First-principles data

HSEsol gives the zirconium palladium selenide Zr6PdSe2 (P-62m) an electronic DOS in a window of about ±0.2 eV centered on the Fermi energy of 0.380 states/eV per atom.